Simulation summary

With r2SCAN+U, we obtain for Ta3Mo(PO4)6 [R3, no. 146] an E_above_hull of 0.0 meV atom⁻¹, a D_calc of 4.13 g/cm^3 and an E_form (SOC) of -2.731 eV atom⁻¹.
Calculations on CrCuAu6 [P4/mmm, no. 123] with r2SCAN + SOC yield an orbital moment of Cu for c-axis magnetisation of 0.003 Bohr magnetons and a Cu orbital magnetic moment (spin quantization axis along a) of 0.005 Bohr magnetons.
With r2SCAN+U shifted to the HSE06 gap, we obtain for La2AlCrO6 [C2/m, no. 12] an absorption threshold for vertical transitions at α = 1 μm⁻¹ of 5.07 eV, a theoretical onset–gap separation (E_onset − E_gap) of 0.59 eV, an absorption threshold for vertical transitions at α = 10 μm⁻¹ of 5.49 eV, a direct absorption coefficient at 589 nm of 0.00 per μm and a theoretical maximum power conversion efficiency of a 0.5 μm thick solar cell from direct absorption of 0.0 %.
With r2SCAN+rVV10 with HSE06 band edges, we obtain for I41/amd Mo2N(001) on Fm-3m ZrO2(111) (remark: this method failed a lab check: a barrier's change between two metals on one substrate) an electron Schottky barrier of 1.05 eV and a hole Schottky barrier of 3.94 eV.
With r2SCAN, we obtain for Hf2AlSi [Amm2, no. 38] a stiffness coefficient c44 of 78.0 GPa, a stiffness coefficient c55 of 69.6 GPa and a stiffness coefficient c66 of 151 GPa.
With r2SCAN+rVV10 with HSE06 band edges, we obtain for fcc Au(111) on tetragonal XeIF7(112) (remark: this method failed a lab check: a barrier's change between two metals on one substrate) an electron Schottky barrier of 0.881 eV and a hole Schottky barrier of 3.81 eV.
Calculations on Ba2MgS3 [Pnma, no. 62] (at 600 K) with r2SCAN+rVV10 yield a third-order anharmonic force in classically sampled thermal configurations as a percent of the harmonic force of 27, a percent of heat-carrying phonon scattering due to four-phonon processes of 9 and a percentage of κ_lat carried by phonon coherences of 15.
With HSE06, we obtain for Ca2PbSi3O9 [P-1, no. 2] an a-axis lattice thermal conductivity at 300 K (BTE, HSE06) of 1.79 W/mK, a phononic thermal conductivity κph parallel to the crystallographic b axis at 300 K from the BTE at the HSE06 level of 1.71 W/mK, a HSE06 κph(300 K) along the crystallographic c axis from the Peierls–Boltzmann equation of 1.54 W/mK, a κ-weighted median phonon MFP (HSE06, BTE, 300 K) of 20.8 nm, a directionally averaged lattice thermal conductivity κL of the isotopically pure crystal at 300 K from the HSE06 phonon BTE of 1.73 W/mK and a four-phonon scattering fraction for heat-carrying phonons at 300 K (BTE, HSE06) of 8.7 %.